{"compound": "HgZnTe2(010) slab", "space_group": "Pmc21", "system": "top layer Te, then Zn", "method": "r2SCAN+rVV10", "average surface stress (fxx + fyy)/2 (positive in tension) [N/m]": 0.3}
{"compound": "NaLiAl2Te4", "space_group": "I-4", "method": "r2SCAN+rVV10", "remark": "without LO-TO splitting", "maximum zone-center phonon frequency (no LO-TO splitting) [cm-1]": 329}
{"compound": "SrLaCoO4", "space_group": "I4mm", "method": "r2SCAN+U", "average Sr vibrational frequency ωav [cm-1]": 156, "average La vibrational frequency ωav [cm-1]": 144, "average Co vibrational frequency ωav [cm-1]": 322, "average O vibrational frequency ωav [cm-1]": 389}
{"compound": "K2BrClF8", "space_group": "Immm", "method": "r2SCAN", "electron effective mass me* along the b direction [m0]": 4.8, "conduction-band effective mass along c [m0]": 5.3, "electron m* (∥ a) [m0]": 8.6}
{"compound": "ThCu4Ag", "space_group": "F-43m", "method": "r2SCAN", "formation energy from the elements [eV atom⁻¹]": -0.2}
{"compound": "RbCdF3", "space_group": "P4/mmm", "system": "same cell size and shape as RbCoF3", "method": "PBEsol", "computed energy band gap [eV]": 3.1}
{"compound": "P-3m1 Ta2C(0001) on F-43m InSb(111)A", "method": "r2SCAN+rVV10", "remark": "this method failed a lab check: work of separation", "W_sep [J m⁻²]": 3.04}
{"compound": "BaCaPb", "space_group": "Pnma", "system": "at 600 K", "method": "r2SCAN", "cubic anharmonic force as a percentage of the harmonic force at classical thermal displacements": 28, "four-phonon scattering as a percentage of all scattering of heat-carrying phonons": 31, "percentage contribution of tunneling to thermal conductivity": 11}
{"compound": "Cr3N2", "space_group": "I4/mmm", "method": "r2SCAN", "ε2^inter(3 eV)": 13, "ε2^inter(5 eV)": 9.4}
{"compound": "Na(H3PO4)(HSO4)", "space_group": "P21", "system": "hole-type charge carriers", "method": "r2SCAN+SOC", "remark": "The holes are so heavy that they may hop rather than move in bands, which the calculation assumes", "maximum power factor per unit relaxation time (PF/τ) at 300 K [×10¹⁰ W/(m K² s)]": 6.2, "maximum power factor per unit relaxation time (PF/τ) at 600 K [×10¹⁰ W/(m K² s)]": 6.0, "maximum power factor per unit relaxation time (PF/τ) at 900 K [×10¹⁰ W/(m K² s)]": 5.6}
{"compound": "Ir2In2B", "space_group": "Immm", "method": "HSE06", "lowest zone-center optical phonon frequency (negative if imaginary) [cm-1]": 82.94}
{"compound": "Ti5CoSb3", "space_group": "P63/mcm", "method": "r2SCAN+SOC", "cobalt orbital moment m_orb for S ∥ c [Bohr magnetons]": 0.061, "orbital moment per Co atom (M ∥ a) [Bohr magnetons]": 0.049}
{"compound": "Hf4Nb4C3N", "space_group": "Pm", "system": "without spin polarization", "method": "r2SCAN", "formation energy from the elements [eV atom⁻¹]": -0.8}
{"compound": "K2TeSe2", "space_group": "Cmc21", "method": "r2SCAN+rVV10", "average Bader volume of K [Å^3]": 21.6, "average Bader volume of Te [Å^3]": 36.0, "average Bader volume of Se [Å^3]": 38.7}
{"compound": "Ruddlesden–Popper antiperovskite Li7O2Br3", "system": "negative charge carriers (e⁻)", "method": "r2SCAN+SOC", "600 K Seebeck coefficient when doped to 1e+18 carriers per cubic centimeter [μV K⁻¹]": -493, "600 K Seebeck coefficient when doped to 1e+19 carriers per cubic centimeter [μV K⁻¹]": -298, "600 K Seebeck coefficient when doped to 1e+20 carriers per cubic centimeter [μV K⁻¹]": -136, "600 K Seebeck coefficient when doped to 1e+21 carriers per cubic centimeter [μV K⁻¹]": -88}
{"compound": "NiU3O10", "space_group": "P-1", "system": "temperature: 600 K", "method": "r2SCAN+U", "lattice contribution to the thermal conductivity parallel to a [W/mK]": 2.6, "κL,b [W/mK]": 2.8, "c-axis phonon thermal conductivity kph [W/mK]": 2.3}
{"compound": "Ba2Cu(AsO4)2", "space_group": "C2/m", "method": "r2SCAN+U", "magnetic transition temperature (MFA) [K]": 38, "Curie–Weiss θ [K]": -38, "total magnon bandwidth W_mag [meV]": 20, "maximum spin-wave velocity [km s⁻¹]": 16}
{"compound": "Al2B3N5", "space_group": "Imm2", "system": "-2% (001) biaxial strain", "method": "PBEsol", "lowest zone-center optical phonon frequency (negative if imaginary) [cm-1]": 235.8, "orientation-averaged phonon thermal conductivity at 300 K [W/mK]": 129.2, "average lattice thermal conductivity of the isotopically pure crystal at 300 K [W/mK]": 134.4}
{"compound": "BiMg2O4", "space_group": "C2/m", "method": "r2SCAN", "Vzz(Bi) [×10²¹ V/m²]": 24.6, "quadrupole asymmetry parameter for bismuth": 0.62, "absolute value of the nuclear quadrupole coupling constant of bismuth [MHz]": 251, "highest Bi NQR frequency [MHz]": 40.5, "Vzz(Mg) [×10²¹ V/m²]": 1.29, "quadrupole asymmetry parameter for magnesium": 0.35}
{"compound": "RaCuCmSe3", "space_group": "Cmcm", "method": "r2SCAN+rVV10", "formation energy from the elements [eV atom⁻¹]": -1.8}
{"compound": "SnSe2", "space_group": "I4/mcm", "method": "r2SCAN", "volumetric mass density [g/cm^3]": 5.915, "mean distance to the closest neighbouring atom [Å]": 2.635, "unit-cell edge length a [Å]": 6.414, "cell length c [Å]": 7.552, "⟨d⟩ from the Sn site to its 8 NNs [Å]": 3.141, "observed": "SnSe2 (trigonal, P-3m1): density = 6.01 g/cm³"}
{"compound": "TiRuPdAl", "space_group": "P4mm", "method": "r2SCAN", "per-atom electron population of the occupied Al(3p) states": 2.2, "centroid of the occupied Al 3p PDOS (EF = 0) [eV]": -4.18}
{"compound": "CaCu2Al5", "space_group": "Immm", "method": "r2SCAN", "absolute value of the nuclear quadrupole coupling constant of copper [MHz]": 1.45, "highest Cu NQR frequency [MHz]": 0.740}
{"compound": "V2PdC", "space_group": "R3m", "method": "PBEsol", "C13 [GPa]": 151.4, "C33 [GPa]": 403.6, "C44 [GPa]": 77.02, "polycrystalline Poisson's ratio ν (Hill average)": 0.314, "polycrystalline longitudinal elastic wave velocity vl [km s⁻¹]": 6.715, "polycrystalline shear wave velocity [km s⁻¹]": 3.499}
{"compound": "Ti3Mo3Ge2Si", "space_group": "P-62m", "method": "r2SCAN", "a-axis resistivity at 300 K [μΩ cm]": 200, "resistivity ρc at T = 300 K [μΩ cm]": 60}
{"compound": "LaPS4", "space_group": "P21/c", "method": "r2SCAN+rVV10", "per-atom electron population of the occupied La(5d) states": 1.7, "per-atom electron population of the occupied La(4f) states": 0.2, "occupied La 4f band center relative to the valence band maximum [eV]": -1.17, "per-atom electron population of the occupied P(3p) states": 2.8, "per-atom electron population of the occupied S(3p) states": 4.5, "occupied S 3p band center relative to the valence band maximum [eV]": -2.09}
{"compound": "Cs2PtH4", "space_group": "P42/mnm", "system": "hole-type charge carriers", "method": "r2SCAN+SOC", "remark": "The holes are so heavy that they may hop rather than move in bands, which the calculation assumes", "300 K Seebeck coefficient when doped to 1e+18 carriers per cubic centimeter [μV K⁻¹]": 782, "300 K Seebeck coefficient when doped to 1e+19 carriers per cubic centimeter [μV K⁻¹]": 584, "300 K Seebeck coefficient when doped to 1e+20 carriers per cubic centimeter [μV K⁻¹]": 385, "300 K Seebeck coefficient when doped to 1e+21 carriers per cubic centimeter [μV K⁻¹]": 188}
{"compound": "Bi2PtO6", "space_group": "P212121", "method": "r2SCAN+rVV10", "formation energy from the elements [eV atom⁻¹]": -1.0}
{"compound": "AuCu4", "space_group": "C2/m", "system": "neutral Au-on-Cu antisite, 30-atom cell", "method": "r2SCAN", "mean radial shift ⟨Δr⟩ of the defect's first neighbours (negative if inward) [Å]": 0.054, "largest displacement magnitude among host-lattice atoms [Å]": 0.097}
{"compound": "RuNiCu", "space_group": "I4mm", "method": "PBEsol", "lowest zone-center optical phonon frequency (negative if imaginary) [cm-1]": 154.8, "ab-plane electron-phonon resistivity at 300 K [μΩ cm]": 15.44, "phonon-limited resistivity along the c axis at 300 K [μΩ cm]": 24.15, "λ": 0.460, "electronic mean free path ℓ at 300 K [nm]": 4.075}
{"compound": "Chevrel-phase PrMo6Se8", "method": "r2SCAN", "stiffness coefficient c11 [GPa]": 106, "stiffness coefficient c12 [GPa]": 48.0, "stiffness coefficient c13 [GPa]": 49.8, "stiffness coefficient c33 [GPa]": 201, "stiffness coefficient c44 [GPa]": 41.7, "stiffness coefficient c14 [GPa]": 5.5}
{"compound": "MgMnSi2O6", "space_group": "C2/c", "method": "r2SCAN+U", "energy separation to the next valence band of the same spin [eV]": 0.03}